DFT results

r2SCAN run on ScRh3Ge2 (P63/mmc) finished: unit cell volume (12 atoms) = 181.7 Å³
PBEsol run on Sc3O (P6322) finished: unit cell volume = 138.6 Å³, number of formula units Z = 2, volume per atom = 17.32 Å³
PBEsol run on Ti4Ag9C3 (R-3m) finished: unit cell volume (hexagonal axes, Z = 3) = 696.0 Å³, volume per atom = 14.50 Å³
r2SCAN run on Ca2WO5 (C2) finished: unit cell volume = 240.4 Å³, number of atoms in the cell = 16, volume per atom = 15.03 Å³
r2SCAN+rVV10 run on KSe (P63/mmc) finished: unit cell volume (8 atoms) = 263.8 Å³
PET-MAD-S 1.6 (machine-learned potential) run on Au2NiSn (R3m) finished: unit cell volume (hexagonal axes, Z = 3) = 222.2 Å³
MACE-MPA-0+D3(BJ) (machine-learned potential) run on Mg2TiGeO6 (R3) finished: unit cell volume (hexagonal axes) = 303.4 Å³, number of formula units Z = 3, volume per atom = 10.11 Å³
SevenNet-l3i5 (machine-learned potential) run on AgNO3 (R-3c) finished: unit cell volume (hexagonal axes) = 421.1 Å³, number of atoms in the cell = 30
PBEsol run on SrYCo4C4 (F222) finished: unit cell volume (Z = 4) = 451.6 Å³
r2SCAN run on La5Ag (P4/mmm) finished: unit cell volume = 200.9 Å³, number of atoms in the cell = 6, volume per atom = 33.49 Å³
PET-MAD-S 1.6 (machine-learned potential) run on SnSi7 (Pmm2) finished: unit cell volume = 174.0 Å³, number of atoms in the cell = 8
r2SCAN run on PtAuAg2 (Pmm2) finished: unit cell volume = 66.81 Å³, number of atoms in the cell = 4